Calculated properties

According to r2SCAN+U, Fe2CaBa3O9 (space group P63/mmc, hexagonal) (T/K = 600) has a lattice thermal conductivity κL in the a direction of 1.4 W m-1 K-1, a lattice thermal conductivity κl in the b direction of 1.4 W m-1 K-1 and a c-axis phonon thermal conductivity kph of 1.7 W m-1 K-1.
According to r2SCAN, ScCa2O3 (space group Immm, orthorhombic) has a mean Bader effective charge QB of Ca of 1.42 e, a mean Bader effective charge QB of Sc of 1.79 e and a mean Bader effective charge QB of O of -1.54 e.